Calculated properties

Task: estimate the r2SCAN+U+rVV10 result for LiV2I6 (lithium vanadium iodide) (space group C2).
Answer: total spin moment 5.00 μB per formula unit

Q: What does r2SCAN meta-GGA give for HfTa2C3 (space group Cmcm)?
A: The total spin moment is 0.00 μB per formula unit.